Formula & Symmetry & Case & Method & Result \\
\hline
Pd-Pt-Ag-Au compound PdPtAgAu & R3m & - & r2SCAN & unscreened plasma energy of free electrons 5.87 eV; least unscreened plasma energy over polarisations 4.67 eV; lowest plasmon 22.33 eV; plasmonic quality −ε1/ε2 at 633 nm 0.77; sunlight absorbed by an opaque piece 29 %; daylight through a 10 nm film 27 % \\
yttrium manganese rhodium boride Y2MnRh4B4 & Fmmm & double counting: fixed, bands: r2scan, kelvin: 600 & r²SCAN+DMFT at 600 K with a fixed double counting & magnetic ions' share of the states at the poorer edge of the gap by DMFT, taken as 0 if there is no gap or a wide band sets it 0.00 % \\